Calculated properties

Crystal, Symmetry, System, Functional, Seebeck coefficient with 10¹⁹ holes per cm³ at 600 K by AMSET [μV/K], Peak power factor with holes at 600 K by AMSET [μW/(cm K²)], Peak power factor with holes at 600 K by AMSET along the best axis [μW/(cm K²)], Ratio of the best axis's peak power factor with holes at 600 K by AMSET to the worst axis's at that doping, Peak figure of merit with holes at 600 K for an assumed lattice
orthorhombic CdAlSbSe, I212121, "temperature: 600, bands: hse06, carriers: holes, doping: 19", "AMSET without the carriers' screening of phonons (r2SCAN's bands fitted to HSE06's, with spin-orbit coupling)", 383, 21.0, 31.8, 19.1, 0.58
tetragonal tungsten oxytetrabromide, I4, "temperature: 600, bands: hse06, carriers: holes, doping: 19", "AMSET without the carriers' screening of phonons (r2SCAN's bands fitted to HSE06's, with spin-orbit coupling)", 533, 1.3, 2.4, 2.3, 0.08